Q: What does r2SCAN+U give for Co<sub>3</sub>(BO<sub>3</sub>)(PO<sub>4</sub>) (cobalt borate phosphate) (space group Cm)?
A: The net spin moment is 0.00 μB per atom.

Task: estimate the r2SCAN+rVV10 result for the tetragonal Nb<sub>5</sub>Si<sub>3</sub>(110)/tetragonal NiSi<sub>3</sub>P<sub>4</sub>(102) interface.
Answer: minimum atom–atom distance between film and substrate 2.28 angstrom and interface dipole -0.966 eV

Q: What does LAK give for GaAl<sub>2</sub>B<sub>2</sub>P<sub>3</sub>N<sub>2</sub> (space group Imm2) (remark: doubtful: it includes the strain energy of another functional's geometry)?
A: The enthalpy of mixing ΔH<sub>mix</sub> from the Imm2 end members GaAl<sub>2</sub>B<sub>2</sub>N<sub>5</sub> and GaAl<sub>2</sub>B<sub>2</sub>P<sub>5</sub> is 438.4 meV atom⁻¹.

Task: estimate the r2SCAN result for NbRhCu (space group I4mm).
Answer: Re(ε) at 633 nm 17 and imaginary part of the dielectric function at 633 nm 21